Calculated properties

Hg2SSe (I-42d) / PBEsol / unit-cell volume: 435.3 Å³ / number of formula units Z: 4
SSeZn2 (Pmn2_1) / vdW-DF-cx / unit cell volume: 173.2 Å³ / number of atoms in the cell: 8
Nd2O3 (Pmmn) / r2SCAN / unit cell volume: 468.0 Å³ / number of formula units Z: 6 / volume per atom: 15.60 Å³
cubic I3PbRb / SevenNet-0 (machine-learned potential) / unit-cell volume (5 atoms): 259.6 Å³ / volume per atom: 51.93 Å³